Computed values

rucklidgeite (PbBi₂Te₄) was studied in r2SCAN+rVV10, where its unit cell volume (hexagonal axes) equals 727.0 Å³, its number of formula units Z equals 3 and its volume per atom equals 34.62 Å³. RhSn₄ (#229) was studied in DFT (r2SCAN), where its unit cell volume (Z = 2) equals 251.9 Å³. SrPd₅Pt₃TlSi₈ (#1) was studied in DFT (r2SCAN), where its unit cell volume equals 322.4 Å³ and its number of atoms in the cell equals 18. orthorhombic Cu₂CdGeS₄ was studied in PBE0, where its unit cell volume equals 321.6 Å³ and its number of atoms in the cell equals 16. CdHfO₃ (#8) was studied in DFT (PBE), where its unit cell volume equals 257.9 Å³, its number of atoms in the cell equals 20 and its volume per atom equals 12.90 Å³. Mg₃ZrO₅ (#131) was studied in DFT (r2SCAN), where its unit cell volume (Z = 2) equals 221.4 Å³. Within TM, ZrTiN (#65) is found to have a unit cell volume of 169.7 Å³ and a number of atoms in the cell of 12. BiO₂ (#136) was studied in DFT (r2SCAN), where its unit cell volume equals 92.04 Å³ and its number of atoms in the cell equals 6.